Simulation summary

Compound & Space group & Method & Result \\
\hline
Pd$_{3}$AuSn$_{6}$ & R$\bar{3}$m, no. 166 & r2SCAN & Fermi-level DOS including spin-orbit effects 0.34 per eV per atom \\
La$_{6}$Sb$_{2}$TeSe$_{3}$ & C2/m, no. 12 & r2SCAN+rVV10 & Fermi-level DOS including spin-orbit effects 0.44 per eV per atom \\
Mn$_{2}$RhPt$_{5}$ & Pbam, no. 55 & r2SCAN & Fermi-level DOS including spin-orbit effects 0.71 per eV per atom; cohesive energy E$_{c}$ including the spin-orbit interaction 5.14 eV/atom \\
Ca$_{4}$Ga$_{3}$Sn & Pmm2, no. 25 & r2SCAN & Fermi-level DOS including spin-orbit effects 0.51 per eV per atom \\
RhPt3 & Cmmm & r2SCAN & Fermi-level DOS including spin-orbit effects 1.58 per eV per atom; cohesive energy E$_{c}$ including the spin-orbit interaction 5.18 eV/atom \\
Ca2Y3Sn4 & P21/c & r2SCAN & Fermi-level DOS including spin-orbit effects 0.30 per eV per atom \\
VW4Se10 & R3m & r2SCAN+rVV10 & Fermi-level DOS including spin-orbit effects 0.06 per eV per atom \\
Sr3Au4Sn2 & C2/m & r2SCAN & Fermi-level DOS including spin-orbit effects 0.45 per eV per atom \\
Li2PtGa2 & R-3m & r2SCAN & Fermi-level DOS including spin-orbit effects 0.25 per eV per atom \\
YCu6Au6 & Immm & r2SCAN & Fermi-level DOS including spin-orbit effects 0.33 per eV per atom \\
Rh5Sb & Cmmm & r2SCAN & Fermi-level DOS including spin-orbit effects 1.07 per eV per atom \\
Hf6MnCo5 & Cmmm & r2SCAN & Fermi-level DOS including spin-orbit effects 0.48 per eV per atom; cohesive energy E$_{c}$ including the spin-orbit interaction 5.56 eV/atom \\
MgHfCoRh & P4mm, no. 99 & r2SCAN & Fermi-level DOS including spin-orbit effects 0.33 per eV per atom; cohesive energy E$_{c}$ including the spin-orbit interaction 4.92 eV/atom \\
PtSbAs & P2$_{1}$/c, no. 14 & r2SCAN & Fermi-level DOS including spin-orbit effects 0.14 per eV per atom \\
NiPtAl$_{2}$ & Fm$\bar{3}$m, no. 225 & r2SCAN & Fermi-level DOS including spin-orbit effects 0.37 per eV per atom; cohesive energy E$_{c}$ including the spin-orbit interaction 5.07 eV/atom \\
BaSc2Sb2O & P4/mmm & r2SCAN+rVV10 & Fermi-level DOS including spin-orbit effects 0.15 per eV per atom \\